Calculated properties

Y7Te2 (Pnma) by r2SCAN+rVV10 → net spin moment with SOC 0.39 μB per formula unit
La8CoPt2 (C2/m) by r²SCAN → net spin moment with SOC 0.70 μB per formula unit
Cu3Co3Te2O16 (P1) by r2SCAN+U → net spin moment with SOC 1.00 μB per formula unit
Pu3SrRb2O12 (P-1) by r²SCAN → net spin moment with SOC 1.90 μB per formula unit
Pu2K2O7 (C2/c) by r²SCAN → net spin moment with SOC 3.72 μB per formula unit
InPt2Y5 (I4/mcm) by r²SCAN → net spin moment with SOC 0.60 μB per formula unit
Bi2GaSc6 (P-62m) by r²SCAN → net spin moment with SOC 5.88 μB per formula unit